r2SCAN shifted to the HSE06 gap predicts that RbAlBP2O8(OH) (space group P21/c) has a static refractive index n(0) of 1.55, an optical permittivity ε_opt of 2.42, an optical constant n at 589 nm of 1.56, a birefringence in the long-wavelength limit of 0.010, a double refraction for 589 nm light of 0.010 and an Abbe value of 95.
r²SCAN gives Hg2 Si1 Te4 (space group I-42m) a volumetric mass density of 6.429 g cm⁻³, a mean nearest-neighbour distance of 2.620 angstrom, a unit cell dimension a of 6.513 angstrom, a unit cell dimension c of 11.44 angstrom and an avg. NN distance at the Hg site (4 neighbors) of 2.850 angstrom.
PBEsol gives CoNi5Al (space group I4mm) an average volume per atom of 10.8 A^3/atom.
r²SCAN gives a TaRh3/AlN (0001) Schottky contact an interfacial energy of 2.39 J/m^2.